Simulation summary

| crystal | symmetry | theory | result |
|---|---|---|---|
| Ag₄BaAs₂ | R3̄m | SevenNet-l3i5 (machine-learned potential) | cell volume V (hexagonal axes, 21 atoms) 478.7 Å³ |
| Hf₂Pt₃Ni₃ | Pmmm | PBEsol | unit cell volume (8 atoms) 113.6 Å³; volume per atom 14.20 Å³ |
| LiIrO₄ | P2₁/c | r2SCAN | unit cell volume (12 atoms) 125.2 Å³ |
| PtSi₂P₄ | P3̄ | r2SCAN+rVV10 | conventional cell volume 1052 Å³; number of atoms in the cell 56 |
| GeTe | Pnma | r2SCAN+D4 | volume of the conventional unit cell 229.6 Å³; number of atoms in the cell 8; volume per atom 28.70 Å³ |
| V2NbC2 | C2/c | PET-OMat-S (machine-learned potential) | unit cell volume (Z = 4) 227.5 Å³ |
| HfAuB4 | P6/mmm | HSE06 | unit cell volume 61.96 Å³; number of formula units Z 1 |
| pyrochlore Lu₂Zr₂O₇ | Fd3̄m | PBEsol | cell volume V (88 atoms) 1108 Å³ |
| dicalcium nitride | R3̄m | LDA | conventional cell volume (hexagonal axes, 9 atoms) 199.9 Å³; volume per atom 22.21 Å³ |
| Ti₃SnO₈ | R3̄ | MACE-MPA-0 (machine-learned potential) | cell volume V (hexagonal axes, 36 atoms) 369.0 Å³ |
| Ti2RuO6 | Cmmm | r2SCAN | unit-cell volume 377.6 Å³; number of atoms in the cell 36 |
| SrLa₅F₁₇ | Cm | r2SCAN | unit-cell volume (46 atoms) 657.3 Å³ |
| YCo₂Ge₂ | I4/mmm | PET-OMat-S (machine-learned potential) | cell volume V 158.8 Å³; number of formula units Z 2 |
| La2TiN3 | Immm | r2SCAN | unit-cell volume (12 atoms) 190.1 Å³ |
| Hf₄RhHg | P4/mmm | PBEsol | unit cell volume 117.7 Å³; number of atoms in the cell 6 |
| antiperovskite Mg₃NBi | - | PBEsol | unit cell volume 84.61 Å³; number of formula units Z 1; volume per atom 16.92 Å³ |
| Ti₃Sn₂S₃Se₇ | P3m1 | r2SCAN+rVV10 | cell volume V (15 atoms) 347.2 Å³ |
| Y₃BiS₆ | P2₁/m | r2SCAN | volume of the unit cell (20 atoms) 480.6 Å³ |
| WRh₄ | I4/m | PET-OMat-S (machine-learned potential) | unit cell volume 143.6 Å³; number of formula units Z 2 |
| ScBeB | P63/mmc | r2SCAN | unit cell volume 69.72 Å³; number of atoms in the cell 6 |
| LaScGa₂O₆ | P4/mmm | SevenNet-0 (machine-learned potential) | unit cell volume (10 atoms) 114.4 Å³ |
| Pd₂GaSi | P4/mmm | r2SCAN | volume of the conventional unit cell (4 atoms) 57.03 Å³ |
| Al₃P₂Bi | P4̄m2 | HSE06 | volume of the unit cell (Z = 2) 285.7 Å³ |
| Na₂Lu₂B₂TeO₁₀ | P2₁/c | r2SCAN | unit cell volume (Z = 2) 396.4 Å³; volume per atom 11.66 Å³ |